{"formula": "KPbPmBr6", "sg": "P-31c", "xc": "r2SCAN+rVV10", "cell volume V [Å³]": 674.8, "number of atoms in the cell": 18}
{"formula": "tetragonal NbRh4Pt4", "sg": "I4/mmm, No. 139", "xc": "r²SCAN", "cell volume V [Å³]": 265.1, "number of formula units Z": 2}
{"formula": "tetragonal TiCo2Ir", "sg": "P4/mmm, No. 123", "xc": "r²SCAN", "cell volume V (4 atoms) [Å³]": 51.08, "volume per atom [Å³]": 12.77}
{"formula": "trigonal PtCu3Al6", "sg": "P3m1, No. 156", "xc": "r²SCAN", "cell volume V [Å³]": 149.7, "number of atoms in the cell": 10}
{"formula": "orthorhombic SrCuBSe3", "sg": "Cmcm, No. 63", "xc": "HSE", "cell volume V [Å³]": 622.6, "number of formula units Z": 4}
{"formula": "orthorhombic HgPdSi2", "sg": "Cmcm, No. 63", "xc": "PET-OMat-S (machine-learned potential)", "cell volume V [Å³]": 285.9, "number of formula units Z": 4}
{"formula": "C11H16BNO4", "sg": "P21", "xc": "r2SCAN+rVV10", "cell volume V (Z = 2) [Å³]": 574.2}
{"formula": "Y2PdAs2", "sg": "P63mc", "xc": "SevenNet-0 (machine-learned potential)", "cell volume V [Å³]": 222.7, "number of atoms in the cell": 10}